Calculated properties

[r2SCAN] MgCdSi₂P₄ in I4̄, No. 82: vibrational free energy F_vib at T = 50 K = 52 meV/atom, vibrational free energy F_vib at T = 100 K = 50 meV/atom, vibrational free energy F_vib at T = 200 K = 38 meV/atom, vibrational free energy F_vib at T = 298 K = 17 meV/atom, vibrational free energy F_vib at T = 600 K = -85 meV/atom, vibrational free energy F_vib at T = 1000 K = -278 meV/atom